Calculated properties

## GaSn2Bi (I-42d)
r2SCAN+rVV10 results
conventional cell volume: 532.3 Å³
number of formula units Z: 4
volume per atom: 33.27 Å³

## InTiWN2 (P4/nmm)
r2SCAN results
conventional cell volume (10 atoms): 130.3 Å³

## zinc blende CdSe (F-43m)
LDA results
conventional cell volume: 218.6 Å³
number of formula units Z: 4
volume per atom: 27.33 Å³

## RhGe (Pm-3m)
PET-OMat-S (machine-learned potential) results
conventional cell volume (Z = 1): 29.21 Å³

## Cr2Pd8Ge (Immm)
r2SCAN results
conventional cell volume: 336.2 Å³
number of atoms in the cell: 22

## ZrMoN (P4/nmm)
PBEsol results
conventional cell volume: 79.04 Å³
number of formula units Z: 2

## Nb8Ir (I4/mmm)
MACE-MPA-0 (machine-learned potential) results
conventional cell volume (Z = 2): 317.4 Å³

## Mg2SnSiO6 (R3)
rigid-ion Morse (force field) results
conventional cell volume (hexagonal axes): 309.5 Å³
number of atoms in the cell: 30

## K2NaTlAs2 (Ibam)
r2SCAN+rVV10 results
conventional cell volume: 705.6 Å³
number of formula units Z: 4
volume per atom: 29.40 Å³

## ZrPd4Zn5 (P4/mmm)
r2SCAN results
conventional cell volume: 147.8 Å³
number of formula units Z: 1
volume per atom: 14.78 Å³

## CoRh3Pt12 (P4/mmm)
r2SCAN results
conventional cell volume (Z = 1): 237.4 Å³

## LaHfAsS2 (Pnma)
r2SCAN+rVV10 results
conventional cell volume: 444.2 Å³
number of atoms in the cell: 20